DFT results

Xe in Fm-3m, No. 225 by r2SCAN+D3(BJ) → unit cell volume (4 atoms) 244.9 Å³